Calculated properties

[r²SCAN] Mg2TaPt9 (P4/mmm): plasma frequency = 4.12 eV, rms Fermi velocity = 3.63 ×10⁵ m/s, resistivity times mean free path = 11.8 ×10⁻¹⁶ Ω m², lowest plasma frequency = 3.67 eV, highest plasma frequency = 4.33 eV, resistivity times mean free path along best axis = 10.5 ×10⁻¹⁶ Ω m²
[GGA-PBEsol] Zn3Ga2Se6 (R3), -1% uniaxial strain along [0001] (remark: doubtful): static dielectric constant = 10.6
[HSE06+BSE] BaTeF6 (C2): binding energy of the lowest direct exciton = 1.776 eV, energy of the lowest bright exciton = 4.258 eV, onset of strong absorption (10 per μm) = 4.120 eV, reflectance at 589 nm = 7.324 %, refractive index at 589 nm = 1.742
[r²SCAN] magnesium manganese scandium sulfide (Mg2MnSc2S6) (C2/m): nearest neighbours (Mn–S) = 2.50 Å, nearest neighbours (Sc–S) = 2.56 Å, nearest neighbours (Mg–S) = 2.59 Å
[r2SCAN+rVV10] sodium scandium gallium iodide (Na2ScGaI6) (R3): quadrupole coupling size (Ga) = 0.089 MHz, highest NQR line (Ga) = 0.044 MHz
[rVV10] Nb2Sn3S7Se3 (Cm), 2D sheet, thickness 1 layer: formation energy = -0.55 eV/atom
[r2SCAN+rVV10] Ag4Te3Se2 (C2/m): wavelength (dip in reflectance) = 420 nm, reflectance (dip in reflectance) = 33 %
[r²SCAN] rhodium titanium nitride (RhTi6N4) (Cmcm): interband ε2 (0.5 eV) = 88, interband ε2 (0.75 eV) = 43, interband ε2 (1 eV) = 40, interband ε2 (1.25 eV) = 38, interband ε2 (1.5 eV) = 29, interband ε2 (2 eV) = 17